Simulation summary

## Ca2RuH6 (Fm-3m, no. 225)
r2SCANh results
heat of formation: -0.76 eV per atom

## CdZnTe2(100) (P-4m2) [zincblende (110)]/CaF2(110) (Fm-3m) junction
r2SCAN+rVV10 results
work of separation (WoS): 0.267 J/m2
shortest nearest-neighbor distance across the interface: 2.24 Å
interfacial dipole shift: 1.14 eV

## YMnAl5 (P4/mmm, no. 123)
r2SCAN+SOC results
m_orb(Y) for M ∥ c: -0.003 μB
orbital moment of Y for a-axis magnetisation: -0.001 μB

## CuV2Se4 (Pm, no. 6)
r²SCAN results
occupation n_3d per Cu atom: 9.7
mean energy of the filled copper 3d states measured from the Fermi level: -2.42 eV
occupation n_3d per V atom: 3.7
mean energy of the filled vanadium 3d states measured from the Fermi level: -1.91 eV
occupation n_4p per Se atom: 4.6
mean energy of the filled selenium 4p states measured from the Fermi level: -3.19 eV

## CaNi(SO4)2 (C2/m, no. 12)
r2SCAN+U results
average partial charge on calcium by Bader partitioning: 1.70 e
average partial charge on nickel by Bader partitioning: 1.47 e
average partial charge on sulfur by Bader partitioning: 4.10 e
average partial charge on oxygen by Bader partitioning: -1.42 e

## Gd3Sb5O12 (I-43m, no. 217)
r²SCAN results
me* (DOS): 8.0 mₑ
NC (300 K): 5.7e+20 per cm³
energy offset of the next same-spin conduction band: 0.00 eV
opposite-spin CB edge relative to the overall CB minimum: 0.01 eV
mh*: 6.7 mₑ
hole density-of-states effective mass: 11 mₑ

## Tl5Ce2F12 (C2/m)
HSE06 results
largest magnitude of the magnetisation integrated over one Ce-centred atomic sphere: 0.48 μB

## Ca2MoO5 (C2, no. 5), at 6 GPa
HSEsol results
remark: without LO-TO splitting
highest-frequency Γ mode without LO–TO splitting: 867 cm⁻¹

## (SF3)(BF4) (trifluorosulfonium tetrafluoroborate) (P23, no. 195), spin-unpolarized
r2SCAN+rVV10 results
heat of formation: -2.37 eV per atom
experiment: (SF3)(BF4) (phase not stated): formation enthalpy -2025 kJ/mol (298 K)

## Hf6MnP2 (P-62m, no. 189)
r²SCAN results
bandgap calculated with spin–orbit coupling (SOC): 0.00 eV

## IrCu5Al6 (Immm)
r²SCAN results
ρλ along the worst axis: 19.0 ×10⁻¹⁶ Ω m²

## ζ-V2O5 (C2/m), electrons
HSE06+SOC results
thermoelectric power at 900 K and a carrier density of 1e+18 cm⁻³: -709 μV/K
thermoelectric power at 900 K and a carrier density of 1e+19 cm⁻³: -510 μV/K
thermoelectric power at 900 K and a carrier density of 1e+20 cm⁻³: -311 μV/K
thermoelectric power at 900 K and a carrier density of 1e+21 cm⁻³: -110 μV/K

## Nb3Mn3Ge2Si (P-62m)
r²SCAN results
d ln μ/d ln V of the magnetic moment μ: 1.09
K: 158 GPa

## ordered Hf0.5Ti0.5Ir (Cmcm, no. 63)
r²SCAN results
Vzz at the Ti nucleus: -1.18 ×10²¹ V/m²
titanium electric field gradient (EFG) asymmetry parameter: 0.99

## NbV2Se4 (C2/m, no. 12)
r²SCAN results
energy separation to the next valence band of the same spin: 0.03 eV

## AuSbTe (P3m1, no. 156)
r2SCAN+rVV10 results
Fermi-level density of states: 0.37 per eV per atom